{"compound": "C12H6N4O2Zn", "space_group": "Pc, no. 7", "system": "p-type transport", "method": "r²SCAN + spin-orbit coupling", "thermopower S with 1e+18 carriers/cm³ at 600 K [μV/K]": 660, "thermopower S with 1e+19 carriers/cm³ at 600 K [μV/K]": 462, "thermopower S with 1e+20 carriers/cm³ at 600 K [μV/K]": 265, "thermopower S with 1e+21 carriers/cm³ at 600 K [μV/K]": 82}
{"compound": "SrAl2H2", "space_group": "P-3m1, no. 164", "system": "p-type transport", "method": "r²SCAN + spin-orbit coupling", "remark": "The undoped crystal's own electrons and holes change the coefficient by 10 μV/K or more up to 10²⁰ per cm³ at 300 K, up to 10²⁰ at 600 K and up to 10²⁰ at 900 K, and the second set's often at heavier doping and lower temperature too. Those values, of which some even have their sign reversed, hang on the overlap, and on giving electrons and holes the same relaxation time. r2SCAN can close a real gap. HSE06 gives these bands no gap", "thermopower S with 1e+18 carriers/cm³ at 600 K [μV/K]": -28, "thermopower S with 1e+19 carriers/cm³ at 600 K [μV/K]": -27, "thermopower S with 1e+20 carriers/cm³ at 600 K [μV/K]": -18, "thermopower S with 1e+21 carriers/cm³ at 600 K [μV/K]": 35}
{"compound": "MoP2", "space_group": "Cmc21, no. 36", "system": "p-type transport", "method": "r²SCAN + spin-orbit coupling", "remark": "The undoped crystal's own electrons and holes change the coefficient by 10 μV/K or more up to 10²¹ per cm³ at 300 K, up to 10²¹ at 600 K and up to 10²¹ at 900 K, and the second set's often at heavier doping and lower temperature too. Those values, of which some even have their sign reversed, hang on the overlap, and on giving electrons and holes the same relaxation time. r2SCAN can close a real gap. HSE06 gives these bands no gap", "thermopower S with 1e+18 carriers/cm³ at 600 K [μV/K]": 0, "thermopower S with 1e+19 carriers/cm³ at 600 K [μV/K]": 0, "thermopower S with 1e+20 carriers/cm³ at 600 K [μV/K]": 0, "thermopower S with 1e+21 carriers/cm³ at 600 K [μV/K]": 1}
{"compound": "Ag2InBSe4", "space_group": "I-4, no. 82", "system": "conduction-band electrons", "method": "r²SCAN + spin-orbit coupling", "thermopower S with 1e+18 carriers/cm³ at 600 K [μV/K]": -315, "thermopower S with 1e+19 carriers/cm³ at 600 K [μV/K]": -141, "thermopower S with 1e+20 carriers/cm³ at 600 K [μV/K]": -45}
{"compound": "CaTeO4", "space_group": "Pbcn, no. 60", "system": "conduction-band electrons", "method": "r²SCAN + spin-orbit coupling", "thermopower S with 1e+18 carriers/cm³ at 600 K [μV/K]": -514, "thermopower S with 1e+19 carriers/cm³ at 600 K [μV/K]": -318, "thermopower S with 1e+20 carriers/cm³ at 600 K [μV/K]": -141, "thermopower S with 1e+21 carriers/cm³ at 600 K [μV/K]": -37}
{"compound": "ZnAlON", "space_group": "Pca21, no. 29", "system": "conduction-band electrons", "method": "r²SCAN + spin-orbit coupling", "thermopower S with 1e+18 carriers/cm³ at 600 K [μV/K]": -423, "thermopower S with 1e+19 carriers/cm³ at 600 K [μV/K]": -231, "thermopower S with 1e+20 carriers/cm³ at 600 K [μV/K]": -81}
{"compound": "La2CuAlS5", "space_group": "Cmc21, no. 36", "system": "p-type transport", "method": "r²SCAN + spin-orbit coupling", "thermopower S with 1e+18 carriers/cm³ at 600 K [μV/K]": 634, "thermopower S with 1e+19 carriers/cm³ at 600 K [μV/K]": 436, "thermopower S with 1e+20 carriers/cm³ at 600 K [μV/K]": 248, "thermopower S with 1e+21 carriers/cm³ at 600 K [μV/K]": 110}
{"compound": "γ-PbGe4O9", "system": "p-type transport", "method": "r²SCAN + spin-orbit coupling", "thermopower S with 1e+18 carriers/cm³ at 600 K [μV/K]": 799, "thermopower S with 1e+19 carriers/cm³ at 600 K [μV/K]": 600, "thermopower S with 1e+20 carriers/cm³ at 600 K [μV/K]": 402, "thermopower S with 1e+21 carriers/cm³ at 600 K [μV/K]": 203}
{"compound": "ZrP2O7", "space_group": "Pa-3, no. 205", "system": "conduction-band electrons", "method": "HSE06 + spin-orbit coupling", "thermopower S with 1e+18 carriers/cm³ at 600 K [μV/K]": -688, "thermopower S with 1e+19 carriers/cm³ at 600 K [μV/K]": -490, "thermopower S with 1e+20 carriers/cm³ at 600 K [μV/K]": -294, "thermopower S with 1e+21 carriers/cm³ at 600 K [μV/K]": -113}
{"compound": "YbZn2Sb2", "space_group": "P-3m1, no. 164", "system": "p-type transport", "method": "r²SCAN + spin-orbit coupling", "remark": "The undoped crystal's own electrons and holes change the coefficient by 10 μV/K or more up to 10²¹ per cm³ at 300 K, up to 10²¹ at 600 K and up to 10²¹ at 900 K, and the second set's often at heavier doping and lower temperature too. Those values, of which some even have their sign reversed, hang on the overlap, and on giving electrons and holes the same relaxation time. r2SCAN can close a real gap", "thermopower S with 1e+18 carriers/cm³ at 600 K [μV/K]": -63, "thermopower S with 1e+19 carriers/cm³ at 600 K [μV/K]": -63, "thermopower S with 1e+20 carriers/cm³ at 600 K [μV/K]": -64, "thermopower S with 1e+21 carriers/cm³ at 600 K [μV/K]": -70}
{"compound": "LaSeF", "space_group": "P-6m2, no. 187", "system": "p-type transport", "method": "HSE06 + spin-orbit coupling", "thermopower S with 1e+18 carriers/cm³ at 600 K [μV/K]": 608, "thermopower S with 1e+19 carriers/cm³ at 600 K [μV/K]": 412, "thermopower S with 1e+20 carriers/cm³ at 600 K [μV/K]": 230, "thermopower S with 1e+21 carriers/cm³ at 600 K [μV/K]": 89}
{"compound": "Tc2P3", "space_group": "C2/m, no. 12", "system": "p-type transport", "method": "r²SCAN + spin-orbit coupling", "remark": "The undoped crystal's own electrons and holes change the coefficient by 10 μV/K or more up to 10²¹ per cm³ at 300 K, up to 10²¹ at 600 K and up to 10²¹ at 900 K, and the second set's often at heavier doping and lower temperature too. Those values hang on the overlap, and on giving electrons and holes the same relaxation time. r2SCAN can close a real gap. HSE06 gives these bands no gap", "thermopower S with 1e+18 carriers/cm³ at 600 K [μV/K]": 8, "thermopower S with 1e+19 carriers/cm³ at 600 K [μV/K]": 8, "thermopower S with 1e+20 carriers/cm³ at 600 K [μV/K]": 8, "thermopower S with 1e+21 carriers/cm³ at 600 K [μV/K]": 8}
{"compound": "BaAgGaF6", "space_group": "P312", "system": "holes", "method": "r²SCAN + spin-orbit coupling", "remark": "The holes are so heavy that they may hop rather than move in bands, which the calculation assumes", "thermopower S with 1e+18 carriers/cm³ at 600 K [μV/K]": 866, "thermopower S with 1e+19 carriers/cm³ at 600 K [μV/K]": 667, "thermopower S with 1e+20 carriers/cm³ at 600 K [μV/K]": 469, "thermopower S with 1e+21 carriers/cm³ at 600 K [μV/K]": 269}
{"compound": "SrCaLaSbO6", "space_group": "Pc, no. 7", "system": "p-type transport", "method": "r²SCAN + spin-orbit coupling", "remark": "The holes are so heavy that they may hop rather than move in bands, which the calculation assumes", "thermopower S with 1e+18 carriers/cm³ at 600 K [μV/K]": 819, "thermopower S with 1e+19 carriers/cm³ at 600 K [μV/K]": 621, "thermopower S with 1e+20 carriers/cm³ at 600 K [μV/K]": 423, "thermopower S with 1e+21 carriers/cm³ at 600 K [μV/K]": 226}
{"compound": "ZnInAlO4", "space_group": "Cmcm", "system": "electrons", "method": "r²SCAN + spin-orbit coupling", "thermopower S with 1e+18 carriers/cm³ at 600 K [μV/K]": -422, "thermopower S with 1e+19 carriers/cm³ at 600 K [μV/K]": -230, "thermopower S with 1e+20 carriers/cm³ at 600 K [μV/K]": -80}
{"compound": "AgPtF5", "space_group": "C2/c, no. 15", "system": "p-type transport", "method": "HSE06 + spin-orbit coupling", "remark": "The holes are so heavy that they may hop rather than move in bands, which the calculation assumes", "thermopower S with 1e+18 carriers/cm³ at 600 K [μV/K]": 795, "thermopower S with 1e+19 carriers/cm³ at 600 K [μV/K]": 596, "thermopower S with 1e+20 carriers/cm³ at 600 K [μV/K]": 398, "thermopower S with 1e+21 carriers/cm³ at 600 K [μV/K]": 198}
{"compound": "rocksalt NdN", "system": "p-type transport", "method": "r²SCAN + spin-orbit coupling", "remark": "The undoped crystal's own electrons and holes change the coefficient by 10 μV/K or more up to 10¹⁹ per cm³ at 300 K, up to 10²⁰ at 600 K and up to 10²⁰ at 900 K, and the second set's often at heavier doping and lower temperature too. Those values, of which some even have their sign reversed, hang on the gap, and on giving electrons and holes the same relaxation time. r2SCAN usually makes a gap too narrow. In the DFT code and without spin-orbit coupling, HSE06 gives these bands a gap of 0.58 eV", "thermopower S with 1e+18 carriers/cm³ at 600 K [μV/K]": -52, "thermopower S with 1e+19 carriers/cm³ at 600 K [μV/K]": 3, "thermopower S with 1e+20 carriers/cm³ at 600 K [μV/K]": 228, "thermopower S with 1e+21 carriers/cm³ at 600 K [μV/K]": 132}
{"compound": "SbS", "space_group": "P-3m1, no. 164", "system": "conduction-band electrons", "method": "r²SCAN + spin-orbit coupling", "remark": "The undoped crystal's own electrons and holes change the coefficient by 10 μV/K or more up to 10¹⁹ per cm³ at 300 K, up to 10²⁰ at 600 K and up to 10²⁰ at 900 K, and the second set's often at heavier doping and lower temperature too. Those values hang on the gap, and on giving electrons and holes the same relaxation time. r2SCAN usually makes a gap too narrow. HSE06 gives these bands a gap of 0.05 eV", "thermopower S with 1e+18 carriers/cm³ at 600 K [μV/K]": -30, "thermopower S with 1e+19 carriers/cm³ at 600 K [μV/K]": -32, "thermopower S with 1e+20 carriers/cm³ at 600 K [μV/K]": -36, "thermopower S with 1e+21 carriers/cm³ at 600 K [μV/K]": -69}
{"compound": "B-type Sc2O3", "space_group": "C2/m", "system": "holes", "method": "r²SCAN + spin-orbit coupling", "thermopower S with 1e+18 carriers/cm³ at 600 K [μV/K]": 731, "thermopower S with 1e+19 carriers/cm³ at 600 K [μV/K]": 534, "thermopower S with 1e+20 carriers/cm³ at 600 K [μV/K]": 341, "thermopower S with 1e+21 carriers/cm³ at 600 K [μV/K]": 177}
{"compound": "cubic GeTe", "system": "conduction-band electrons", "method": "HSE06 + spin-orbit coupling", "thermopower S with 1e+18 carriers/cm³ at 600 K [μV/K]": -59, "thermopower S with 1e+19 carriers/cm³ at 600 K [μV/K]": -355, "thermopower S with 1e+20 carriers/cm³ at 600 K [μV/K]": -218, "thermopower S with 1e+21 carriers/cm³ at 600 K [μV/K]": -109}
{"compound": "SbOF3", "space_group": "P-1, no. 2", "system": "p-type transport", "method": "HSE06 + spin-orbit coupling", "remark": "The holes are so heavy that they may hop rather than move in bands, which the calculation assumes", "thermopower S with 1e+18 carriers/cm³ at 600 K [μV/K]": 802, "thermopower S with 1e+19 carriers/cm³ at 600 K [μV/K]": 604, "thermopower S with 1e+20 carriers/cm³ at 600 K [μV/K]": 405, "thermopower S with 1e+21 carriers/cm³ at 600 K [μV/K]": 207}
{"compound": "Sc2GeSe4", "space_group": "Fd-3m, no. 227", "system": "conduction-band electrons", "method": "r²SCAN + spin-orbit coupling", "remark": "The undoped crystal's own electrons and holes change the coefficient by 10 μV/K or more up to 10¹⁸ per cm³ at 600 K and up to 10¹⁹ at 900 K, and the second set's often at heavier doping and lower temperature too. Those values, of which some even have their sign reversed, hang on the gap, and on giving electrons and holes the same relaxation time. r2SCAN usually makes a gap too narrow. HSE06 gives these bands a gap of 1.19 eV", "thermopower S with 1e+18 carriers/cm³ at 600 K [μV/K]": -684, "thermopower S with 1e+19 carriers/cm³ at 600 K [μV/K]": -518, "thermopower S with 1e+20 carriers/cm³ at 600 K [μV/K]": -324, "thermopower S with 1e+21 carriers/cm³ at 600 K [μV/K]": -145}
{"compound": "Cs2NaHoCl6", "space_group": "Fm-3m, no. 225", "system": "p-type transport", "method": "HSE06 hybrid DFT", "thermopower S with 1e+18 carriers/cm³ at 600 K [μV/K]": 801, "thermopower S with 1e+19 carriers/cm³ at 600 K [μV/K]": 603, "thermopower S with 1e+20 carriers/cm³ at 600 K [μV/K]": 404, "thermopower S with 1e+21 carriers/cm³ at 600 K [μV/K]": 206}
{"compound": "BaAlNbO5", "space_group": "C2/c, no. 15", "system": "conduction-band electrons", "method": "HSE06 + spin-orbit coupling", "thermopower S with 1e+18 carriers/cm³ at 600 K [μV/K]": -773, "thermopower S with 1e+19 carriers/cm³ at 600 K [μV/K]": -574, "thermopower S with 1e+20 carriers/cm³ at 600 K [μV/K]": -376, "thermopower S with 1e+21 carriers/cm³ at 600 K [μV/K]": -180}